Calculated properties

Compound, Symmetry, System, Method, Remark, Result
orthorhombic BAlAs2, #25, +1.5% isotropic strain within the (001) plane, HSE06, without LO-TO splitting, highest Γ-point phonon frequency 633 cm^-1
marcasite LiO2, #58, -, r2SCAN, -, electron effective mass 3.30 m_0